Computed values

## LuSiB3O8 in Pna21
r2SCAN meta-GGA results
magnetic moment: 0.00 μB per formula unit

## K6Na2BaPdSc4O12 in P-1
r2SCAN meta-GGA results
magnetic moment: 0.00 μB per formula unit

## Be2SiC2 in P-4m2
r2SCAN meta-GGA results
magnetic moment: 0.00 μB per formula unit

## TiNb2C3 in I4_1/amd
r2SCAN meta-GGA results
magnetic moment: 0.00 μB per formula unit

## NaSi(CN2)N in Pca2_1
r2SCAN meta-GGA results
magnetic moment: 0.00 μB per formula unit

## ScVO3 in R-3
AM05 results
remark: other calculations of this phase find no net moment
magnetic moment: 2.0 μB per formula unit

## CaAs2Se4 in P4/mmm
r2SCAN meta-GGA results
magnetic moment: 0.00 μB per formula unit

## ScTiCuGa in F-43m
r2SCAN meta-GGA results
magnetic moment: 0.00 μB per formula unit

## FePd2Be3 in P4/mmm
r2SCAN meta-GGA results
magnetic moment: 1.10 μB per formula unit

## Ir2Co5NiGe4 in Fmm2
HSE06 hybrid DFT results
remark: doubtful: the cell isn't fully relaxed; another spin order may be lower
magnetic moment: 8.26 μB per formula unit

## LiZn2InTe4 in I-42m
r²SCAN+rVV10 results
magnetic moment: 0.00 μB per formula unit

## WOI3 in P4_2/mnm
r²SCAN+U+rVV10 results
magnetic moment: 0.00 μB per formula unit